Y3Zn2 (space group P4/mmm); r²SCAN; formation enthalpy: -0.29 eV atom⁻¹
SrGa6 (space group P4/nbm, no. 125); SevenNet-l3i5 (machine-learned potential); formation enthalpy: -0.26 eV atom⁻¹
PdCrO2 (space group R-3m, no. 166); r²SCAN+U; root-mean-square displacement of palladium along the c axis at 298 K: 0.054 Å; rms thermal displacement of Pd atoms normal to the c axis at 298 K: 0.076 Å; root-mean-square displacement of chromium along the c axis at 298 K: 0.058 Å; rms thermal displacement of Cr atoms normal to the c axis at 298 K: 0.057 Å; root-mean-square displacement of oxygen along the c axis at 298 K: 0.060 Å; rms thermal displacement of O atoms normal to the c axis at 298 K: 0.069 Å
PrNb3O9 (space group P2_1/c, no. 14); HSE (remark: 4f levels left out); theoretical E_gap: 4.47 eV
Ti2SbTe (space group P-6m2, no. 187); r²SCAN+rVV10 (remark: the magnetic order is undecided); net spin moment: 0.00 μB per atom
BiAsO4 (space group P21/c); r²SCAN; bulk modulus: 87 GPa
Na2Sc2Sb2O (space group I4/mmm, no. 139); r²SCAN; abs(CQ) for Sc: 14.8 MHz; frequency of the uppermost Sc NQR line: 3.01 MHz; antimony electric field gradient (Vzz): -0.87 ×10²¹ V/m²; asymmetry parameter of the electric field gradient at Sb: 0.00; abs(CQ) for Sb: 11.4 MHz; frequency of the uppermost Sb NQR line: 3.41 MHz
Rb2CuCr4O14·2H2O (space group P-1, no. 2); r²SCAN; shear elastic modulus: 8.8 GPa; Young's modulus: 22.9 GPa; Poisson ratio: 0.29; D_calc: 3.07 g/cm³; bulk modulus (K): 15.9 GPa; universal anisotropy index A^U: 2.2
C6H12ClNO3 (space group P21); r²SCAN+rVV10; minimum H–O interatomic distance: 0.98 Å; minimum H–N interatomic distance: 1.04 Å; minimum C–H interatomic distance: 1.09 Å; minimum C–O interatomic distance: 1.21 Å; minimum H–Cl interatomic distance: 2.12 Å
Ba2Sr2Zn (space group I4/mmm, no. 139); r²SCAN; minimum Ba–Zn interatomic distance: 3.52 Å; first-neighbor distance r(Sr–Sr): 4.19 Å
CrMoN2 (space group P6_3/mmc, no. 194); r²SCAN; formation enthalpy: -0.64 eV atom⁻¹
Ag8InAl2 (space group P-1, no. 2); r²SCAN; minimum Ag–Al interatomic distance: 2.57 Å; minimum Ag–In interatomic distance: 2.73 Å; first-neighbor distance r(Ag–Ag): 2.79 Å